Simulation summary

Formula & Symmetry & System & Functional & Result \\
\hline
Ca$_2$N$_8$Si$_5$ & Cc & - & r2SCAN meta-GGA & density 3.07 g cm⁻³; decomposition energy (negative if stable) -38 meV per atom; atomization energy per atom 5.80 eV atom⁻¹ \\
Au$_4$In$_2$Sn$_3$Zn & P3m1 & - & r2SCAN meta-GGA & atomic volume 22.7 Å³/atom \\
Ru5Ni2Si2Ge2 & P3m1 & - & PET-OMat-S (machine-learned potential) & atomic volume 13.8 Å³/atom \\
HfNi$_6$Si$_4$ & P$\bar{6}$m2 & - & r2SCAN meta-GGA & real part ε$_1$ of the complex permittivity for 633 nm light 4.2; imaginary permittivity ε″ at 633 nm 19 \\
AgCs$_2$I$_6$Y & Fm$\bar{3}$m & - & HSE06 hybrid DFT & calculated smallest direct gap 3.79 eV; bandgap calculated with spin–orbit coupling (SOC) 3.41 eV; calculated direct band gap with SOC 3.55 eV \\
GaI$_4$KTl$_2$ & P2/m & - & r2SCAN+rVV10 & convex hull distance ΔE$_{hull}$ 66 meV per atom; atomization energy per atom 2.64 eV atom⁻¹; density 5.27 g cm⁻³; formation energy E$_f$ calculated with spin–orbit coupling (SOC) -0.783 eV atom⁻¹ \\
AuZr$_2$ & C2/m & - & r2SCAN meta-GGA & lightness (L*) 80; a* 0.00; colour coordinate b* -1; chroma in the CIE L*a*b* colour space 1 \\
ordered Ba$_{0.5}$Ca$_{0.5}$F$_2$ & I4$_1$/amd & on the lattice of SrCaF4 & HSE06 hybrid DFT & lowest q = 0 optical phonon frequency ν$_{opt}$ (minus sign if imaginary) 117.3 cm⁻¹ \\